First-principles data

The (10-11) surface plane of Y4Zr3O12 (R-3) (9.6 Å film) was studied in vdW-DF3-opt1 (remark: doubtful: it includes the strain energy of another functional's geometry), where its surface energy equals 1.6 J/m².
Within r2SCAN, the (100) surface plane of La4O4Se2S (Amm2) is found to have a surface energy of 0.8 J/m².
The (103) surface plane of Ru2ZnSn (P4/mmm) was studied in r²SCAN+rVV10, where its surface energy equals 2.0 J/m².
The (10-12) surface plane of La2Be2GeSi (P63mc) was studied in PBEsol, where its surface energy equals 1.4 J/m².
Within HSE06, the (100) surface plane of WPt5 (Cmmm) (5.8 Å film) (remark: doubtful: it includes the strain energy of another functional's geometry) is found to have a surface energy of 2.4 J/m².
The (001) surface of HfAu2 (I4/mmm) (ending in Au over Hf) was studied in r2SCAN, where its surface energy equals 1.7 J/m².
Within PBEsol, the (110) surface plane of TaNbWMo (F-43m) (4.5 Å film) is found to have a surface energy of 3.0 J/m².
The (100) surface plane of FeSeS (P213) (no spin) was studied in r²SCAN+rVV10, where its surface energy equals 1.3 J/m².
Within r²SCAN+rVV10, the (2-1-13) surface plane of HgCd3Te8 (R-3) (remark: perhaps lowered by a distortion) is found to have a surface energy of 0.4 J/m².
The (110) surface plane of TaSbO4 (Pnna) (O termination above O, O, Ta and O) was studied in r2SCAN, where its surface energy equals 0.8 J/m².
The (110) surface of C6H12Cl2GeSe2 (Cmc21) (ending in Cl over Cl, Ge, H, CH2, 2 H, H, C, CSe and H) was studied in r²SCAN+rVV10, where its surface energy equals 0.3 J/m².
The (11-21) surface of Pt2Si (P-62m) was studied in r2SCAN, where its surface energy equals 1.4 J/m².
The (111) surface plane of InCrCl6 (C2) was studied in r2SCAN, where its surface energy equals 0.2 J/m².
Within MACE-MPA-0 (machine-learned potential), the (10-10) surface plane of Sr2Zn6Ga3 (P-62m) (20.0 Å film) is found to have a surface energy of 0.6 J/m².
The (11-20) surface plane of LiBa2AgP2 (P-6m2) (11.1 Å film) was studied in r2SCAN, where its surface energy equals 0.8 J/m².
Within r2SCAN, the (111) surface plane of BaBi3 (C2/m) is found to have a surface energy of 0.3 J/m².
Within SevenNet-l3i5 (machine-learned potential), the (11-20) surface plane of RuPt (P-6m2) (5.5 Å film) is found to have a surface energy of 1.8 J/m².
Within r2SCAN, the (112) surface plane of tetragonal inverse Heusler Mn2RhSn is found to have a surface energy of 1.1 J/m².
Within r2SCAN, the (031) surface of Pd3B (Pnma) is found to have a surface energy of 1.5 J/m².
Within r²SCAN+rVV10, the (40-1) surface plane of YAuTe2 (Cm) (remark: may be polar) is found to have a surface energy of 0.6 J/m².
Within r2SCAN, the (01-12) surface plane of BaSrGe4 (P-3m1) is found to have a surface energy of 0.6 J/m².
The (100) surface plane of ZnCr2Te4 (Fd-3m) was studied in r2SCAN, where its surface energy equals 0.5 J/m².
The (112) surface plane of AgRu(SO4)2 (C2/m) was studied in r2SCAN, where its surface energy equals 0.5 J/m².
The (010) surface plane of LuPdGa2 (Cmcm) was studied in r²SCAN+rVV10, where its surface energy equals 1.6 J/m².